Simulation summary

Formula	Space group	Method	Net magnetic moment [μB per formula unit]
Bi2Ti5O13	P-1, No. 2	r2SCAN+rVV10	0.00
Ca47MoSn16O16	I4/mmm	r²SCAN	0.00
MnTi2NbO8	Cmmm, No. 65	r2SCAN+U	0.00
Hf2Sn	Pnma, No. 62	r2SCAN+rVV10	0.00
SrAcCrO4	I4mm, No. 107	r2SCAN+U	0.00
Sr2RhO5	P21/c	r²SCAN	0.00
Ba4PdH2F6	I4/mmm, No. 139	r2SCAN+rVV10	0.00
FePd6Bi	Fm-3m, No. 225	r²SCAN	0.00
Tl4Nb4O13	R3m, No. 160	r²SCAN	2.00
Bi2Cu3O8	P21/c	r2SCAN+U	0.00
MgSn4Se5	R-3m	r2SCAN+rVV10	0.00
LiCdAl3Sb4	P-42m, No. 111	r2SCAN+rVV10	0.00